crystal & space group & theory & remark & result \\
\hline
B1 zirconium mononitride & - & PBE+SOC & - & unit cell volume (Z = 4) 97.65 Å³ \\
MnTlPO₄ & P2₁/c & PBE+U & - & unit cell volume (Z = 4) 444.4 Å³ \\
zinc-blende GaSb & F-43m & PET-OMAD-S (machine-learned potential) & - & unit cell volume 228.1 Å³; number of atoms in the cell 8 \\
Rb$_2$CuAuC$_4$ & P4/mmm & r2SCAN & - & unit cell volume 204.4 Å³; number of formula units Z 1 \\
CsKLiGaF$_6$ & R$\bar{3}$m & r2SCAN & - & unit cell volume (hexagonal axes, Z = 6) 840.6 Å³ \\
Y2ZrN3 & I4/mmm & N12 & - & unit cell volume 158.5 Å³; number of formula units Z 2; volume per atom 13.21 Å³ \\
Ba$_2$TiMnO$_6$ & P4/mmm & PBE & not the ground state & unit cell volume 125.5 Å³; number of atoms in the cell 10; volume per atom 12.55 Å³ \\
Ni$_2$InGe & Fm$\bar{3}$m & RPBE & - & unit cell volume (16 atoms) 238.1 Å³; volume per atom 14.88 Å³ \\
Fr$_3$BiF$_6$ & P2$_1$/c & r2SCAN & - & unit cell volume 522.4 Å³; number of atoms in the cell 20 \\
Cu$_2$Cd(CN)$_4$ & C2/m & r2SCAN & - & unit cell volume (22 atoms) 369.2 Å³; volume per atom 16.78 Å³ \\
Y$_2$MnSbO$_7$ & Imma & r2SCAN+U & - & unit cell volume 535.5 Å³; number of atoms in the cell 44; volume per atom 12.17 Å³ \\
RuPd$_3$Ir$_2$Si$_3$ & Amm2 & r2SCAN & - & unit cell volume 253.5 Å³; number of formula units Z 2 \\
BiGaO$_3$ & Cm & r2SCAN+rVV10 & - & unit cell volume 128.3 Å³; number of formula units Z 2; volume per atom 12.83 Å³ \\
As$_2$O$_2$S & Pmn2$_1$ & rev-vdW-DF2 & - & unit cell volume 186.6 Å³; number of formula units Z 2; volume per atom 18.66 Å³ \\
magnesium orthostannate (Mg$_2$SnO$_4$) & C2/m & LDA & - & unit cell volume 156.3 Å³; number of formula units Z 2 \\
NaZnH$_3$ & Pm$\bar{3}$m & SCAN & - & unit cell volume 47.50 Å³; number of atoms in the cell 5 \\